| crystal | space group | theory | remark | result |
|---|---|---|---|---|
| In₃TlNi₆ | P6₃/mmc | PBE | - | unit cell volume 314.8 Å³; number of atoms in the cell 20 |
| AlOsFe₂ | Imma | r2SCAN | - | unit cell volume (Z = 4) 207.4 Å³ |
| Zn₄Ca₃BaGe₄ | C2/m | HSE06 | - | unit cell volume 565.5 Å³; number of formula units Z 2 |
| Ni₃Pt₂Pd₂ | Cmmm | r2SCAN | - | unit cell volume (14 atoms) 192.5 Å³ |
| HfZr3Ti3In | P3m1 | r2SCAN | - | unit cell volume (16 atoms) 331.0 Å³ |
| SnCoO₃ | R-3 | rev-vdW-DF2 | not the ground state | unit cell volume (hexagonal axes, Z = 6) 343.5 Å³ |
| WCe₆O₁₂ | R-3 | r2SCAN+U | - | unit cell volume (hexagonal axes, 57 atoms) 868.1 Å³; volume per atom 15.23 Å³ |
| PtRhMo₂ | P4mm | PBE | - | unit cell volume (Z = 1) 61.31 Å³ |